DFT results

When ZnPdF6(01-12) [R-3] covered by BaAg5(11-21) [P6/mmm] is calculated with r²SCAN+rVV10, the closest atomic contact across the interface is 2.17 angstrom and the potential step due to the interface dipole is -4.38 eV.

We ran r2SCAN on GaMg (Pmma) and found that its magnesium electric field gradient (Vzz) is 0.28 ×10²¹ V/m², its asymmetry parameter of the electric field gradient at Mg is 0.80, its Mg NQCC (absolute value) is 1.34 MHz, its highest ν_NQR(Mg) is 0.367 MHz, its gallium electric field gradient (Vzz) is -1.84 ×10²¹ V/m² and its asymmetry parameter of the electric field gradient at Ga is 0.22.

We ran r²SCAN shifted to the HSE06 gap on Ba2BiO4 (C2) and found that its photon energy at which the direct absorption coefficient reaches 10 μm⁻¹ is 1.43 eV and its theoretical maximum power conversion efficiency of a 0.5 μm thick solar cell from direct absorption is 11.5 %.

When the (100) surface of Nb2O6Sc (P21/c) (top layer O, then Nb) is calculated with r2SCAN, the displacement of surface oxygen atoms away from the middle of the slab is -0.08 angstrom.